{"compound": "Ti4SnGeAs2Te4", "space_group": "#121", "method": "PBEsol+DMFT", "electronic heat capacity coefficient γ [mJ/(mol K²)]": 16.72}
{"compound": "melilite-type Eu2MgSi2O7", "method": "DFT-r2SCAN", "vibrational entropy (50 K) [J/(mol K)]": 23, "vibrational entropy (100 K) [J/(mol K)]": 71, "vibrational entropy (200 K) [J/(mol K)]": 163, "vibrational entropy (298 K) [J/(mol K)]": 239, "vibrational entropy (600 K) [J/(mol K)]": 408, "vibrational entropy (1000 K) [J/(mol K)]": 550}